Within a dielectric-dependent hybrid with spin–orbit coupling, the interface of BaxPb1−xTiO3 (x = 0.5) with YAlxIn1−xO3 (x = 0.25) on a (001) KTaO3 substrate (remark: this method failed a lab check: barrier for electrons) is found to have an electron barrier from the first layer into the second of 1.925 eV.